Calculations on Pd₁₂Cu₆Bi [R3̄, no. 148] with DFT-r2SCAN yield a shortest Pd–Pd distance of 2.64 angstrom, a dNN(Pd–Cu) of 2.65 angstrom and a dNN(Pd–Bi) of 2.80 angstrom. With DFT-r2SCAN, we obtain for Na₂Tl₇ [P3̄1m, no. 162] a L* value of 91, an a* of -1, a color parameter b* of 2 and a C* of 2. With DFT-r2SCAN, we obtain for ZrCoIrGa [F4̄3m, no. 216] a N(EF) including spin-orbit coupling of 0.29 per eV per atom. As measured, unstrained LiF (NaCl structure, Fm-3m) has a band gap of 13.6 eV. Calculations on LiF [Fm-3m] (-1.6% biaxial strain in the (110) plane) with WC yield a calculated minimum direct band gap of 9.221 eV. With DFT-HSE06, we obtain for TbCuTeS [P2₁/c, no. 14] an average volume per atom of 22 A^3/atom. With MACE-MPA-0 (machine-learned potential), we obtain for Rh₃Pt₆Zn₂Cd [C2/m, no. 12] an average volume per atom of 15 A^3/atom. With DFT-PBEsol, we obtain for K2SeS [P63mc] (+1.5% biaxial strain in the (0001) plane) a strain energy of 2.048 meV/atom and a half-trace of the in-plane stress tensor (compression negative) of 0.689 GPa. Calculations on Y₂TiSnO₆ [P2₁/m, no. 11] with r²SCAN+rVV10 yield a ρ_calc of 5.24 g cm⁻³, a decomposition energy (negative if stable) of 38 meV/atom and a cohesive energy of the solid of 6.72 eV/atom. With GW (G0W0@PBEsol), we obtain for MgSnF6 [P312] a calculated band-gap energy of 9.3 eV. Calculations on scheelite LuVO₄ (+2.4% equibiaxial strain in (110), other strain components zero) with SevenNet-0 (machine-learned potential) yield a strain energy of 12.75 meV/atom and a half-trace of the in-plane stress tensor (compression negative) of 6.950 GPa. With DFT-PBEsol, we obtain for PbGeTe4 [I422] (+0.5% biaxial strain in the (001) plane) a frequency of the lowest Γ-point optical mode (negative values denote imaginary frequencies) of -89.88 cm^-1. Calculations on the SrBi₂Ta₂O₉(100) [Cmc2₁]/BaI₂(100) [Pnma] heterointerface with r²SCAN+rVV10 with HSE06 band edges yield a valence band offset Ev(SrBi₂Ta₂O₉) − Ev(BaI₂) of -1.84 eV and a conduction band offset Ec(SrBi₂Ta₂O₉) − Ec(BaI₂) of -2.00 eV.